formula & space group & case & functional & magnetic moment [μB/atom] \\
\hline
Li2C2 & Immm, No. 71 & - & DFT-r2SCAN & 0.00 \\
wolframite-type FeWO4 & - & ε_biax = +1.5% in the (001) plane & MVS & 0.67 \\
PdFeOTe & P4/nmm, No. 129 & - & PBEsol+SOC & 0.77 \\
Cu2ZrSiS5 & C2, No. 5 & - & DFT-r2SCAN & 0.00 \\
TbPt2Si2 & I4/mmm, No. 139 & - & DFT (LDA) & 1.17 \\
YAu2Si2 & I4/mmm, No. 139 & - & DFT-PBEsol & 0.00 \\
RbZnSb & P63/mmc & - & r2SCAN+rVV10 & 0.00 \\
GaSiO3 & P-31m & - & r2SCAN+rVV10 & 0.00 \\